## Bi1 Cs2 Tl1 (space group P21/m, monoclinic)
r²SCAN+rVV10 results
electron mass (along b): 0.47 m_e
electron mass (at 5° from a): 1.0 m_e
electron mass (at 5° from the normal to the ab plane): 1.2 m_e

## Li2WO4 (space group R-3), at 600 K
r2SCAN results
cubic forces at classical thermal displacements percent of harmonic: 22
four phonon percent of heat carrying phonons scattering: 24
tunnelling percent of conductivity: 32

## CsRbH2 (space group P4/mmm), -1.2% biaxial strain in the (110) plane
PBEsol+D3(BJ) results
volume: 22.3 Å³ per atom

## rutile GeO2 (space group P42/mnm, tetragonal), +4.5% shear strain between [001] and [100]
rigid-ion Morse (force field) results
energy relative to the unstrained cell: 10.04 meV/atom
shear stress: 7.590 GPa

## Ag4 Au1 Zn4 (space group I4/mmm, tetragonal)
r2SCAN results
interband ε2 (0.5 eV): 73
interband ε2 (0.75 eV): 38
interband ε2 (1 eV): 18
interband ε2 (1.25 eV): 10
interband ε2 (1.5 eV): 7.4
interband ε2 (2 eV): 12

## Au4 Bi2 Sb1 Sn1 (space group I4/mmm, tetragonal)
r²SCAN+rVV10 results
remark: metallic, and in good metals electrons carry most of the heat
bulk over shear modulus: 4.67
longitudinal sound speed: 3.02 km/s
transverse sound speed: 1.23 km/s
mean sound speed: 1.39 km/s
Debye temperature: 144 K
minimum lattice thermal conductivity: 0.37 W/(m K)

## Co2 Mg1 Mn2 O8 (space group Imm2, orthorhombic)
r²SCAN+U and HSE06 results
highest polar longitudinal frequency: 739 cm-1

## Fe1 Ir4 (space group I4/m, tetragonal)
r2SCAN results
mean energy of a set of vacancies: 1.96 eV